Simulation summary

Within r²SCAN, Y3CrS6 (Pnnm) (at 600 K) is found to have a lattice thermal conductivity (a) of 0.97 W/(m K), a lattice thermal conductivity (b) of 1.2 W/(m K) and a lattice thermal conductivity (c) of 2.7 W/(m K).

Within r2SCAN+rVV10, Ge₂SbSe₃ (P2₁/m, No. 11) (for T = 600 K) (remark: metallic, and in good metals electrons carry most of the heat; the lattice part leaves out scattering by electrons, so may be too high) is found to have a lattice thermal conductivity (b) of 1.8 W/(m K).

PbHfS₃ (Pnma, No. 62) (for T = 600 K) was studied in r2SCAN+rVV10, where its lattice thermal conductivity (a) equals 0.49 W/(m K), its lattice thermal conductivity (b) equals 1.5 W/(m K) and its lattice thermal conductivity (c) equals 0.43 W/(m K).

KYS₂ (R3̄m, No. 166) (for T = 300 K) was studied in r2SCAN+rVV10, where its lattice thermal conductivity (a) equals 6.9 W/(m K), its lattice thermal conductivity (b) equals 6.9 W/(m K) and its lattice thermal conductivity (c) equals 3.5 W/(m K).